Compound  Space group  System  Functional  Electronic DOS in a window of about ±0.2 eV centered on the Fermi energy [states/eV per atom]  Energy relative to the unstrained structure [meV/atom]  Shear stress [GPa]
ThSiSe  No. 139  shear strain of +1.5% between the [110] and [001] directions  r2SCAN meta-GGA  0.110  1.010  0.911